r²SCAN gives Al₂ScInN₄ in No. 156 a cell volume of 101.2 Å³ and a number of atoms in the cell of 8.
r2SCAN+U predicts that chromium(III) molybdate in No. 148 has a cell volume (hexagonal axes, 102 atoms) of 1703 Å³.